a hydrogen-like model (on r2SCAN+rVV10's band mass) gives a N interstitial defect (Nᵢ) in PdSr₃As₂ in No. 62 (remark: a hydrogen-like estimate) an acceptor ionization energy of 0.02 eV and a depth ΔE of the deepest defect level from the closer of Ec and Ev of 0.02 eV.
r2SCAN, against HSE06's band edges gives Al incorporated on the Si sublattice (AlSi) in β-silicon nitride in No. 176 an acceptor ionization energy of 0.86 eV and a depth ΔE of the deepest defect level from the closer of Ec and Ev of 0.86 eV.
a hydrogen-like model (on r2SCAN's band mass) gives C on As's site in Be2Si2As3P in C2 (remark: a hydrogen-like estimate) an acceptor ionization energy of 0.05 eV and a depth ΔE of the deepest defect level from the closer of Ec and Ev of 0.05 eV.
r2SCAN, against HSE06's band edges predicts that Tl incorporated on the Bi sublattice (TlBi) in Bi₂Ba₂O₅ in No. 14 has an acceptor ionization energy of 1.46 eV and a depth ΔE of the deepest defect level from the closer of Ec and Ev of 1.46 eV.